Computed values

crystal & symmetry & functional & result \\
\hline
rhombohedral InAl3O6 & R3 & PBEsol & cell volume (hexagonal axes) 284.1 Å³; number of atoms in the cell 30 \\
LaIrSi & P213 & r²SCAN & cell volume 263.4 Å³; number of formula units Z 4 \\
monoclinic BiSBr & P21/m & optB88-vdW & cell volume 184.5 Å³; number of formula units Z 2 \\
zinc-blende SnGe & - & r²SCAN & cell volume 230.2 Å³; number of atoms in the cell 8 \\